Simulation summary

| Compound | Symmetry | System | Theory | Remark | Result |
|---|---|---|---|---|---|
| amorphous SrTiO3 | - | electrons trapped by the film itself, ⟨…⟩ over sites | HSE06 hybrid DFT | this method failed its lab check; a learned potential made the glass | (0/-) CTL above the VBM 4.03 eV; (0/-) CTL below the CBM 0.77 eV; (0/2-) CTL above the VBM 4.56 eV; (0/2-) CTL below the CBM 0.25 eV |
| amorphous InGaZnO4 | - | Si on Zn's site, mean over sites | HSE06 hybrid DFT | this method failed its lab check; a learned potential made the glass; often metastable; the carrier often lies away from the defect | (2+/0) CTL above the VBM 2.99 eV; (2+/0) CTL below the CBM -0.24 eV |
| lanthanum disilicate | C2/m | H_i | r2SCAN with HSE06 band edges | - | (+/-) CTL above the VBM 4.00 eV; (+/-) CTL below the CBM 2.22 eV |
| BaAg2MgV2O8 | P-3 | F on O's site, site 2d at 1/3 2/3 0.98 | HSE06 hybrid DFT | - | (+/0) CTL above the VBM 2.46 eV; (+/0) CTL below the CBM 1.97 eV |